Calculated properties

* AgTeO4 [Pca21, orthorhombic]: r²SCAN elastic modulus c11 183 GPa, elastic modulus c12 83.6 GPa, elastic modulus c13 51.1 GPa, elastic modulus c22 176 GPa, elastic modulus c23 72.3 GPa, elastic modulus c33 169 GPa
* pentlandite-type Co9Se8: r²SCAN elastic modulus c11 114 GPa, elastic modulus c12 21.2 GPa, elastic modulus c44 47.9 GPa
* ordered BaTe0.5Se0.5 [Pmmn, orthorhombic]: r2SCAN+rVV10 elastic modulus c11 63.0 GPa, elastic modulus c12 10.7 GPa, elastic modulus c13 35.0 GPa, elastic modulus c22 85.1 GPa, elastic modulus c23 10.7 GPa, elastic modulus c33 63.2 GPa
* BaAu2F8 [I422]: r²SCAN elastic modulus c11 31.2 GPa, elastic modulus c12 20.5 GPa, elastic modulus c13 23.9 GPa, elastic modulus c33 52.8 GPa, elastic modulus c44 11.5 GPa, elastic modulus c66 11.8 GPa
* Ir6ZrSc [P4/mmm, tetragonal]: r²SCAN elastic modulus c11 391 GPa, elastic modulus c12 218 GPa, elastic modulus c13 220 GPa, elastic modulus c33 388 GPa, elastic modulus c44 196 GPa, elastic modulus c66 196 GPa
* Al2Mg2BaN4 [Cm, monoclinic]: r²SCAN elastic modulus c11 235 GPa, elastic modulus c12 87.4 GPa, elastic modulus c13 73.8 GPa, elastic modulus c22 273 GPa, elastic modulus c23 89.5 GPa, elastic modulus c33 228 GPa
* Cr3FeAs4 [P2/m]: r²SCAN elastic modulus c46 1.9 GPa
* C14H14O3 [P-1, triclinic]: r2SCAN+rVV10 elastic modulus c45 -1.0 GPa, elastic modulus c46 -0.1 GPa, elastic modulus c56 0.5 GPa
* Pd6Sr2BP [R-3m, rhombohedral]: r²SCAN elastic modulus c11 147 GPa, elastic modulus c12 80.5 GPa, elastic modulus c13 102 GPa, elastic modulus c33 147 GPa, elastic modulus c44 39.4 GPa, elastic modulus c14 -13.7 GPa
* Zn2Sr3Sb4 [C2/m, monoclinic]: r2SCAN+rVV10 elastic modulus c44 32.3 GPa, elastic modulus c55 27.5 GPa, elastic modulus c66 21.8 GPa, elastic modulus c15 5.7 GPa, elastic modulus c25 -0.6 GPa, elastic modulus c35 3.8 GPa
* Ni3(PO4)2 (trinickel bis(orthophosphate)) [P-1, triclinic]: r2SCAN+U elastic modulus c45 -8.5 GPa, elastic modulus c46 6.5 GPa, elastic modulus c56 2.5 GPa
* Ag2ScSr [P4/mmm, tetragonal]: r²SCAN elastic modulus c11 70.1 GPa, elastic modulus c12 44.2 GPa, elastic modulus c13 36.0 GPa, elastic modulus c33 88.2 GPa, elastic modulus c44 21.1 GPa, elastic modulus c66 27.3 GPa